PdSbSn (space group P2_1/c) by r2SCAN meta-GGA → Sb 5s electron count per atom (filled states) 1.7, occupied Sb 5s band center relative to the Fermi level -9.42 eV, Sb 5p electron count per atom (filled states) 3.3, occupied Sb 5p band center relative to the Fermi level -3.06 eV
HfNi10Sr (space group Pmmm) by r2SCAN meta-GGA → Hf 5d electron count per atom (filled states) 3.0, occupied Hf 5d band center relative to the Fermi level -3.05 eV, Ni 3d electron count per atom (filled states) 8.9, occupied Ni 3d band center relative to the Fermi level -1.99 eV
Ge3LaRu (space group I4mm) by r2SCAN meta-GGA → La 5d electron count per atom (filled states) 2.1, occupied La 5d band center relative to the Fermi level -2.80 eV, La 4f electron count per atom (filled states) 0.2, occupied La 4f band center relative to the Fermi level -1.67 eV, Ru 4d electron count per atom (filled states) 7.5, occupied Ru 4d band center relative to the Fermi level -2.43 eV
Ba3GePd3 (space group Cmcm) by r2SCAN meta-GGA → Ba 5p electron count per atom (filled states) 6.0, occupied Ba 5p band center relative to the Fermi level -13.95 eV, Pd 4d electron count per atom (filled states) 9.5, occupied Pd 4d band center relative to the Fermi level -2.79 eV, Ge 4s electron count per atom (filled states) 1.7, occupied Ge 4s band center relative to the Fermi level -8.26 eV
C11H13ClN2O (space group P-1) by r2SCAN+rVV10 → N 2p electron count per atom (filled states) 3.0, occupied N 2p band centre relative to the VBM -5.87 eV, Cl 3p electron count per atom (filled states) 5.7, occupied Cl 3p band centre relative to the VBM -1.06 eV
ordered Nb5Sn1.5Ge1.5 (space group Fmm2) by r2SCAN meta-GGA → Nb 4d electron count per atom (filled states) 4.3, occupied Nb 4d band center relative to the Fermi level -2.24 eV, Sn 5s electron count per atom (filled states) 1.2, occupied Sn 5s band center relative to the Fermi level -8.49 eV, Sn 5p electron count per atom (filled states) 2.8, occupied Sn 5p band center relative to the Fermi level -3.37 eV
F8Hg2Pu (space group I-4) by r2SCAN+U → F 2p electron count per atom (filled states) 5.6, occupied F 2p band centre relative to the VBM -2.72 eV
Sc2Ir2O7 (space group Fd-3m) by r2SCAN meta-GGA → Sc 3d electron count per atom (filled states) 1.1, occupied Sc 3d band center relative to the Fermi level -4.38 eV, Ir 5d electron count per atom (filled states) 6.7, occupied Ir 5d band center relative to the Fermi level -3.29 eV, O 2p electron count per atom (filled states) 4.9, occupied O 2p band center relative to the Fermi level -4.57 eV
TlGdS2 (space group R-3m) by r2SCAN+rVV10 → S 3p electron count per atom (filled states) 4.7, occupied S 3p band centre relative to the VBM -2.47 eV
SiTa2Te4 (space group P2_1/c) by r2SCAN+rVV10 → Ta 5d electron count per atom (filled states) 4.2, occupied Ta 5d band centre relative to the VBM -2.90 eV, Si 3p electron count per atom (filled states) 2.7, Te 5s electron count per atom (filled states) 1.8, occupied Te 5s band centre relative to the VBM -11.75 eV, Te 5p electron count per atom (filled states) 4.1
Te3Ti (space group Cmcm) by r2SCAN+rVV10 → Ti 3d electron count per atom (filled states) 2.9, occupied Ti 3d band center relative to the Fermi level -1.93 eV, Te 5s electron count per atom (filled states) 1.9, occupied Te 5s band center relative to the Fermi level -11.29 eV, Te 5p electron count per atom (filled states) 4.2, occupied Te 5p band center relative to the Fermi level -2.96 eV
Al2AuCu3Zr2 (space group P3m1) by r2SCAN meta-GGA → Zr 4d electron count per atom (filled states) 3.2, occupied Zr 4d band center relative to the Fermi level -2.48 eV, Cu 3d electron count per atom (filled states) 9.7, occupied Cu 3d band center relative to the Fermi level -3.68 eV, Au 5d electron count per atom (filled states) 9.5, occupied Au 5d band center relative to the Fermi level -5.94 eV